Calculations on theta-TaN (P-6m2) with r2SCAN+SOC (remark: The undoped crystal's own electrons and holes change the coefficient by 10 μV/K or more up to 10¹⁹ per cm³ at 300 K, up to 10²⁰ at 600 K and up to 10²⁰ at 900 K, and the second set's often at heavier doping and lower temperature too. Those values hang on the overlap, and on giving electrons and holes the same relaxation time. r2SCAN can close a real gap. HSE06 gives these bands no gap) yield an intrinsic a-axis conductivity per unit relaxation time (σa/τ) at T = 300 K of 6.4 ×10¹⁸ per Ω m s, an intrinsic a-axis conductivity per unit relaxation time (σa/τ) at T = 600 K of 10 ×10¹⁸ per Ω m s, an intrinsic a-axis conductivity per unit relaxation time (σa/τ) at T = 900 K of 15 ×10¹⁸ per Ω m s, a σcc/τ at zero doping and T = 300 K of 5.9 ×10¹⁸ per Ω m s, a σcc/τ at zero doping and T = 600 K of 9.0 ×10¹⁸ per Ω m s and a σcc/τ at zero doping and T = 900 K of 12 ×10¹⁸ per Ω m s. With DFT-r2SCAN, we obtain for PmOCl (P4/nmm) an electron effective mass m* of 0.52 m_e. Calculations on chalcopyrite CdSnP2 (I-42d) with DFT-r2SCAN yield a G of 32 GPa and an elastic modulus (E) of 81 GPa. Calculations on SrMgO₄ (#5) (+1.5% biaxial strain in the (100) plane, other dimensions held) with HSE06+BSE yield a binding energy of the lowest Q = 0 exciton of 2.266 eV, a spectral position of the lowest-energy bright exciton of 4.604 eV, a strong optical absorption onset E_onset at 10 μm⁻¹ of 4.539 eV, a spectral reflectance at 589 nm of 8.980 % and a refractive index n (λ = 589 nm) of 1.856.